Q: What does DFT (PBE) give for AlB2-type BaGa$_{2}$ [P6/mmm, hexagonal]?
A: The total spin moment per formula unit is 0.00 μB.

Q: What does DFT (LDA) give for WReSe$_{4}$ [P$\bar{6}$m2, hexagonal]?
A: The total spin moment per formula unit is 0.25 μB.

Task: estimate the DFT (r2SCAN) result for Nd3Tb3CrBiTe [P-6] (remark: 4f moments left out).
Answer: total magnetic moment per formula unit 1.12 μB

Task: estimate the r2SCAN+rVV10 result for oxovanadium(V) phosphate (VO(PO$_{4}$)) [P4/nmm, tetragonal].
Answer: net magnetic moment 0.00 μB/formula unit

Q: What does DFT (PBE) give for D022 Mn$_{3}$Ga?
A: The total magnetic moment is 1.74 μB/formula unit.

Task: estimate the r2SCAN+U result for BaFe4O7 [P63/m].
Answer: magnetic moment per formula unit 0.00 μB

Q: What does DFT (r2SCAN) give for Th$_{2}$RhIrSi$_{2}$ [P$\bar{6}$m2, hexagonal]?
A: The total magnetic moment is 0.00 μB per formula unit.

Task: estimate the DFT (r2SCAN) result for Ac$_{2}$HgZn [Fm$\bar{3}$m, cubic] (remark: the magnetic order is undecided).
Answer: magnetic moment per formula unit 0.18 μB

Task: estimate the DFT (PBEsol) result for FeCo2CSn [P4/mmm] (remark: another spin order may be lower).
Answer: total magnetic moment 1.21 μB per formula unit

Q: What does DFT (r2SCAN) give for Sr$_{2}$Ca$_{3}$Si$_{5}$ [Cmcm, orthorhombic]?
A: The total magnetic moment is 0.00 μB per formula unit.

Task: estimate the DFT (r2SCAN) result for BaSrRh4As4 [P4/mmm].
Answer: magnetic moment per formula unit 0.00 μB

Q: What does DFT (r2SCAN) give for 12R-Ba$_{4}$Mn$_{3}$NbO$_{12}$?
A: The total magnetic moment is 10.0 μB per formula unit.

Q: What does DFT (r2SCAN) give for NpPd$_{2}$Si$_{2}$ [I4/mmm, tetragonal] (remark: not the ground state)?
A: The total magnetic moment per formula unit is 3.96 μB.

Q: What does r2SCAN+U give for KMnVO$_{4}$ [P$\bar{3}$, trigonal]?
A: The magnetic moment is 0.00 μB/formula unit.

Task: estimate the rev-vdW-DF2 result for CoPt$_{2}$Ni [Pmm2, orthorhombic] (remark: another spin order may be lower).
Answer: total spin moment 3.26 μB per formula unit

Q: What does DFT (r2SCAN) give for BaAg$_{2}$Ge$_{2}$ [I4/mmm, tetragonal]?
A: The total spin moment is 0.00 μB/formula unit.